Simulation summary

[r2SCAN+rVV10] NaTl2O2F3 (R-3m): net moment = 0.0 μB/atom
[r2SCAN+D4] W₂O₅Cl₂ (Cmm2): net moment = 0.0 μB/atom
[DFT-r2SCAN] Ni₄GdP₂ (P4₂/mnm): net moment = 0.0 μB/atom
[r2SCAN+rVV10] ScPt₂KS₆ (P-31m): net moment = 0.0 μB/atom
[DFT-r2SCAN] PdIrLi₂ (P-6m2): net moment = 0.0 μB/atom
[DFT-r2SCAN] PbSnBF₇ (Cc): net moment = 0.0 μB/atom
[r2SCAN+rVV10] Zr₂SiAsTe₂ (P-4m2): net moment = 0.0 μB/atom
[DFT-r2SCAN] CoFeLaP₂ (I-4m2): net moment = 0.0 μB/atom
[DFT-r2SCAN] GaMgLi (P-3m1): net moment = 0.0 μB/atom
[DFT-PBE] CrPS (P2₁3): net moment = 1.0 μB/atom
[r2SCAN+rVV10] Ga₃Pd₄Si (R3): net moment = 0.0 μB/atom
[r2SCAN+D4] germanium(II) sulfide (Imm2): net moment = 0.0 μB/atom
[DFT-PBE] Ag3V3O8 (P-3): net moment = 0.1 μB/atom
[DFT-r2SCAN] TaBiBa₂O₆ (I4/m): net moment = 0.0 μB/atom
[r2SCAN+U] lithium cobalt arsenate (C2) (remark: the magnetic order is undecided): net moment = 0.1 μB/atom
[DFT-PBE] RhKSeS (P3m1): net moment = 0.0 μB/atom